Simulation summary

## amorphous Si79B21 oxynitride with 24% N
r²SCAN+rVV10 results
remark: a learned potential made the glass; the cells have voids
vibrational entropy at 300 K: 1.53 k_B per atom
zero-point energy: 111 meV/atom

## Si₄₁B₂₃C₂₅H₁₁ glass (at.%, density 2.275 g/cm³)
r²SCAN+rVV10 results
remark: a learned potential made the glass
vibrational entropy at 300 K: 1.41 k_B per atom
zero-point energy: 110 meV/atom